Calculated properties

We ran LDA on V substituting for Sn in CdSnPSb [I212121] (1 in 8) (remark: doubtful: it includes the strain energy of another functional's geometry) and found that its substitution energy is 0.94 eV.

When Ba$_2$LaGaSe$_5$ [P$\bar{1}$, no. 2] is calculated with r2SCAN+rVV10, the elastic constant (C24) is 1.4 GPa, the elastic constant (C25) is -0.2 GPa, the elastic constant (C26) is 3.4 GPa, the elastic constant (C34) is 1.7 GPa, the elastic constant (C35) is 1.8 GPa and the elastic constant (C36) is 3.3 GPa.

When Al2B2NAs3 [Amm2] is calculated with r2SCAN, the energy of formation is -0.04 eV/atom.

When CaScAuZn [P4mm] is calculated with r2SCAN, the interband ε2 (0.5 eV) is 92, the interband ε2 (0.75 eV) is 30, the interband ε2 (1 eV) is 20, the interband ε2 (1.25 eV) is 21, the interband ε2 (1.5 eV) is 16 and the interband ε2 (2 eV) is 9.2.

When the (001) surface of Ge2TeS [P21/m] (ending in Te over Ge, from the bulk band edges) is calculated with HSE06, the surface ionization energy is 4.79 eV.

We ran r2SCAN+U, scaled to measurement on CsTlMgSnO4 [R3] and found that its energy of Mn²⁺'s emission from r2SCAN+U is 2.43 eV.

When SrGeRuO$_5$ [C2/c, no. 15] is calculated with r2SCAN, the highest phonon frequency is 837 cm-1, the mean phonon frequency is 369 cm-1, the Debye temperature of the mean phonon frequency is 708 K, the widest phonon gap is 97 cm-1, the zero point energy is 68.6 meV/atom and the isochoric specific heat at 298 K is 0.441 J/(g K).

When Mn$_2$TaGa [Fm$\bar{3}$m, no. 225] is calculated with r2SCAN, the interband ε2 (3 eV) is 18 and the interband ε2 (5 eV) is 12.

We ran r2SCAN on Mg2SnO4 [Pbam] and found that its rms displacement along one axis at 0 K (Mg) is 0.051 Å, its rms displacement along one axis at 0 K (Sn) is 0.029 Å and its rms displacement along one axis at 0 K (O) is 0.053 Å.

When the SrCN$_2$(01$\bar{1}$2)/NaTlO$_2$(10$\bar{1}$4) heterojunction is calculated with r2SCAN+rVV10 with HSE06 band edges, the valence offset (film less substrate) is 0.88 eV and the conduction offset (film less substrate) is 3.46 eV.

When Y2Rh4AlGe3 [P-4m2] is calculated with r2SCAN, the energy of formation is -0.96 eV/atom.

When WMoSe$_2$S$_2$ [P3m1, no. 156] (at 300 K) is calculated with r2SCAN+rVV10, the lattice thermal conductivity is 54 W/(m K), the isotopically pure lattice thermal conductivity is 64 W/(m K), the lattice thermal conductivity in 100 nm grains is 20 W/(m K), the lattice thermal diffusivity is 29 mm²/s, the isochoric heat capacity is 1.89 MJ/(m³ K) and the heat capacity weighted anharmonic linewidth percent of frequency is 0.21.

We ran HSE06 on SrEuNiO2Br2 [I4mm] and found that its calculated band gap is 1.55 eV.

When LiZrIrSn [F$\bar{4}$3m, no. 216] is calculated with MS2, the energy of formation is -0.84 eV/atom.

We ran r2SCAN on K2Zn3(SeO3)4 [C2/c] and found that its energy above hull is 0.0 meV/atom, its cohesive energy is 3.73 eV/atom and its density is 3.83 g/cm³. Measurements on it find a density of 3.89 g/cm³ (calculated from X-ray cell).

When Ra2AcNbO6 [C2/m] is calculated with r2SCAN, the mean Bader charge (Ra) is 1.61 e, the mean Bader charge (Ac) is 2.21 e, the mean Bader charge (Nb) is 2.87 e and the mean Bader charge (O) is -1.39 e.